First-principles data

crystal, symmetry, theory, remark, direct absorption edge (α = 1 μm⁻¹) [eV], calculated absorption edge offset above E_g [eV], direct absorption edge (α = 10 μm⁻¹) [eV], α_direct at λ = 589 nm [per μm], "ideal solar cell efficiency η (thickness L = 0.5 μm, direct absorption) [%]"
Ba₂AtBr₃, P4̄m2, r2SCAN+rVV10 shifted to the HSE06 gap, -, 4.98, 0.35, 5.42, 0.00, 0.0
C₁₇H₁₈N₂S₂, P1̄, r2SCAN+rVV10 shifted to the HSE06 gap, -, 4.22, 0.06, 4.32, 0.00, 0.0
Cu₂Sc₂Ge₄O₁₃, P2₁/m, r2SCAN shifted to the HSE06 gap, -, 4.44, 0.01, 4.52, 0.00, 0.0
Rb₃TiCl₆, C2/c, r2SCAN+U+rVV10 shifted to the HSE06 gap, -, 4.68, 1.84, 4.94, 0.00, 0.6
La2Ti4O11, C2/c, r2SCAN shifted to the HSE06 gap, -, 4.93, 0.06, 5.10, 0.00, 0.0
fresnoite-type (NH₄)₂V₃O₈, -, r2SCAN+U+rVV10 shifted to the HSE06 gap, -, 2.99, 0.04, 3.09, 0.00, 4.6
Pm2MgTiO6, P21/c, r2SCAN shifted to the HSE06 gap, 4f levels left out, 5.17, 0.14, 5.31, 0.00, 0.0
K3I2Br, P-3m1, r2SCAN shifted to the HSE06 gap + SOC, -, 4.75, 0.12, 5.92, 0.00, 0.0
Zn4O(AsO4)2, P21/c, r2SCAN shifted to the HSE06 gap, -, 4.30, 0.49, 5.38, 0.00, 0.1
KHoW2O8, C2/c, r2SCAN shifted to the HSE06 gap, 4f levels left out, 5.30, 0.15, 5.42, 0.00, 0.0
C₂₄H₃₆N₂NiO₈, P1, r2SCAN+rVV10 shifted to the HSE06 gap, -, 5.59, 0.62, 6.42, 0.00, 0.0
Ga2ZrBr4Cl2, C2/m, r2SCAN+rVV10 shifted to the HSE06 gap, -, 3.44, 0.36, 3.53, 0.00, 1.5